Calculated properties

formula  space group  theory  volume at 300 K with vibrations by HSE06 [Å³ per atom]
TmMoO4  C2/c, No. 15  hybrid HSE06, at 300 K with vibrations  11.82